DFT results

DFT (r2SCAN) predicts that a Re/InAs(001) stack has an interface energy per unit area of 1.46 J/m^2.

DFT (r2SCAN) predicts that Sn2PdMg2 (C2/m, No. 12) has an electric field gradient V_zz at Pd of -4.19 ×10²¹ V/m², an asymmetry parameter of the electric field gradient at Pd of 0.05, an absolute value of eQV_zz/h at the palladium nucleus of 66.9 MHz and a highest-frequency Pd NQR line of 20.1 MHz.

r²SCAN+rVV10 with HSE06 band edges gives the Sb_S defect in 2H-molybdenum(IV) sulfide (P6_3/mmc, No. 194) (in the growth environment that most promotes this defect) a formation energy E_f of the defect with charge 0 for a Fermi level at the top of the valence band of 1.31 eV and a formation energy E_f of the defect with charge -1 for a Fermi level at the top of the valence band of 1.40 eV.

r²SCAN shifted to the HSE06 gap predicts that Ac2O2S (P-3m1, No. 164) has a direct-transition absorption onset at α = 1 × 10⁴ cm⁻¹ of 4.31 eV, a theoretical excess of the optical onset over the energy gap of 0.19 eV, a direct-transition absorption onset at α = 10 × 10⁴ cm⁻¹ of 4.93 eV, a coefficient of direct absorption for 589 nm light of 0.00 per μm and an ideal solar conversion efficiency of a 0.5 micron thick PV cell without phonon-assisted absorption of 0.0 %.

r²SCAN+rVV10 gives CuSeO3 (cupric selenite) (P2_1/c, No. 14) (evaluated at temperature T = 600 K) a median speed of the phonons responsible for heat conduction along the hardest heat-flow direction of 1.4 km/s and a median phonon scattering time for heat-carrying modes in the direction of poorest heat conduction of 7.6 ps.

AM05 predicts that MgTl2SiS4 (I-42m, No. 121) has a harmonic mean of the directional hole effective masses of 0.667 m0.

r²SCAN+rVV10 gives BiIn3 (P4/mmm, No. 123) a g(E_F) of 0.51 per eV per atom.

hybrid DFT (HSE06) predicts that the S_Zn defect in ordered ZnSe0.75S0.25 (P-43m, No. 215) (remark: further charges may be stable) has a charge-state transition level (+/2+) referenced to the VBM of 0.07 eV, a charge-state transition level (+/2+) under the CBM of 2.51 eV, a charge-state transition level (0/+) referenced to the VBM of 0.47 eV, a charge-state transition level (0/+) under the CBM of 2.12 eV, a charge-state transition level (2-/0) referenced to the VBM of 1.74 eV and a charge-state transition level (2-/0) under the CBM of 0.84 eV.

hybrid DFT (HSE06) predicts that electrons as charge carriers in SmLiGe (P-62m, No. 189) has a peak thermoelectric power factor per relaxation time at 300 K of 5.4 ×10¹⁰ W/(m K² s), a peak thermoelectric power factor per relaxation time at 600 K of 10 ×10¹⁰ W/(m K² s) and a peak thermoelectric power factor per relaxation time at 900 K of 15 ×10¹⁰ W/(m K² s).

DFT (r2SCAN) gives TiTaC2 (R-3m) a titanium 3d occupation number per atom of 2.7, a band center ε_3d − E_F of occupied Ti states of -3.78 eV, a tantalum 5d occupation number per atom of 3.7, a carbon 2p occupation number per atom of 3.4 and a band center ε_2p − E_F of occupied C states of -4.21 eV.

r²SCAN+U gives CrPdAgO4 (Imma, No. 74) a mean Cr spin magnetic moment including the spin polarization it induces of 3 μ_B.

hybrid DFT (HSE06) gives PbCdUO6 (Pmma) a theoretical min. direct gap of 1.37 eV.

DFT (r2SCAN) gives Ga11ZnTi4 (P4mm, No. 99) an abs. cross section per particle volume (small sphere in water, 400–700 nm) of 9.3 μm²/μm³ and an abs. cross section per particle volume (small sphere in water, 700–1350 nm) of 3.8 μm²/μm³.

WC predicts that Ni6SiGa (P4/mmm, No. 123) has a net magnetic moment μ of 0.1 μB per atom.

r²SCAN+rVV10 with HSE06 band edges gives LaSF(001) [P4/nmm] on a MgO(100) [Fm-3m] substrate a valence band offset E_v(LaSF) − E_v(MgO) of -0.459 eV and a conduction band offset E_c(LaSF) − E_c(MgO) of -4.80 eV.

r²SCAN+SOC predicts that Pt3Ru2 (R-3m, No. 166) has an E_form of 0.0 eV atom⁻¹.